Computed values

According to PBE0, GdPd (space group Cmcm) has a net moment of 3.7 μB/atom.
At the DFT-r2SCAN level, GeNSr2Zn (space group P2_1/m) shows a net moment of 0.0 μB/atom.